Simulation summary

Calculations on tetragonal CdNi$_{2}$O$_{4}$ (cadmium nickel oxide) [I4$_{1}$/a] with r2SCAN+U yield a magnetic moment of 2.00 μB/formula unit.
Calculations on monoclinic Ir$_{19}$Al$_{16}$Si$_{26}$ (iridium aluminum silicide) [C2] with r2SCAN yield a total spin moment of 0.00 μB per formula unit.
Calculations on orthorhombic NiSi (nickel silicide) [Pmmn] with r2SCAN yield a total spin moment per formula unit of 0.00 μB.
With rev-vdW-DF2, we obtain for Bi2TeI [R-3m] a net moment of 0.00 μB per formula unit.
Calculations on monoclinic Ti$_{2}$NbVO$_{8}$ (titanium niobium vanadium oxide) [P2/m] with r2SCAN-L (remark: another spin order may be lower) yield a magnetic moment of 2.00 μB/formula unit.
With r2SCAN+rVV10, we obtain for trigonal BiSiTe$_{3}$ [P-31m] a magnetic moment of 0.00 μB per formula unit.
Calculations on MnCoPt3 [Cmcm] with r2SCAN yield a net moment of 0.00 μB per formula unit.
Calculations on monoclinic K$_{2}$RuOs$_{3}$O$_{12}$ (potassium ruthenium osmium oxide) [C2] with r2SCAN yield a net magnetic moment of 0.00 μB/formula unit.
With r2SCANh, we obtain for trigonal SrMg$_{2}$P$_{2}$ (strontium magnesium phosphide) [P-3m1] a magnetic moment of 0.00 μB per formula unit.
Calculations on Co3NiAl2 [Cm] with AM05 (remark: another spin order may be lower) yield a total magnetic moment per formula unit of 2.28 μB.
With PBE+U, we obtain for monoclinic CrCa$_{2}$P$_{2}$O$_{9}$ [P2$_{1}$/m] (remark: another spin order may be lower) a net magnetic moment of 2.00 μB per formula unit.
With rev-vdW-DF2, we obtain for ZnFe7N2 [I4/mmm] (remark: another spin order may be lower) a net magnetic moment of 16.28 μB per formula unit.
With HSEsol, we obtain for SrNi2ZnF8 [Cmmm] (remark: other calculations of this phase find no net moment) a magnetic moment of 4.00 μB per formula unit.
Calculations on tetragonal Al$_{2}$ZnSiP$_{4}$ [I-42m] with r2SCAN yield a magnetic moment per formula unit of 0.00 μB.
Calculations on IrFe4Ru4 [I4/mmm] with PBEsol (remark: another spin order may be lower) yield a magnetic moment per formula unit of 5.12 μB.
Calculations on rhombohedral Al$_{12}$C$_{3}$N$_{8}$ [R3m] with r2SCAN yield a net magnetic moment of 0.00 μB/formula unit.
Calculations on La2MnO4 [Cmce] with r2SCAN+U yield a total magnetic moment of 0.00 μB per formula unit.
With r2SCAN, we obtain for SrIr2 [Fd-3m] a net moment of 0.5 μB per formula unit.
With r2SCAN, we obtain for Co8Rh15VS32 [R-3m] (remark: the magnetic order is undecided) a total spin moment per formula unit of 2.00 μB.
Calculations on triclinic PbVO$_{5}$P [P-1] with r2SCAN+U yield a total magnetic moment per formula unit of 0.00 μB.
With LDA, we obtain for Heusler Co2MnSi [Fm-3m] a magnetic moment of 5.00 μB/formula unit.
Calculations on monoclinic BaIrO$_{3}$ (barium iridium oxide) [C2/c] with r2SCAN yield a net moment per formula unit of 0.98 μB.
Calculations on Li18Cu12P13 [R3] with r2SCAN yield a net magnetic moment of 0.00 μB/formula unit.
With optB88-vdW, we obtain for Cu12Sb4S13 [I-43m] a total spin moment per formula unit of 0.00 μB.
With r2SCAN+rVV10, we obtain for K2Ag2SnSe4 [P2/c] a net moment per formula unit of 0.00 μB.
With rSCAN, we obtain for NiAgPt2 [P4/mmm] a total magnetic moment of 1.30 μB/formula unit.
Calculations on rhombohedral Cu$_{3}$ScS$_{3}$ (copper scandium sulfide) [R-3] with HSE06 yield a magnetic moment of 0.00 μB per formula unit.
With SCAN, we obtain for trigonal VSeTe [P3m1] a net moment of 0.99 μB per formula unit.
With PBE, we obtain for rock-salt ThN [Fm-3m] a net magnetic moment per formula unit of 0.00 μB.
With r2SCAN+rVV10, we obtain for hexagonal Re$_{2}$C (rhenium carbide) [P6$_{3}$/mmc] a total magnetic moment of 0.00 μB/formula unit.
Calculations on orthorhombic Ga$_{3}$AlPt$_{2}$Rh$_{4}$Ir$_{2}$Mn$_{4}$ [Fmm2] with WC (remark: another spin order may be lower) yield a magnetic moment of 17.68 μB per formula unit.
Calculations on CoAgCu2 [Pmm2] with HSE06 (remark: another spin order may be lower) yield a magnetic moment of 1.98 μB/formula unit.